Computed values

* Ag4MnCoAl2S8 (space group C2): r2SCAN mean distance from Mn to its 4 nearest neighbours 2.333 Å, mean distance from Co to its 4 nearest neighbours 2.256 Å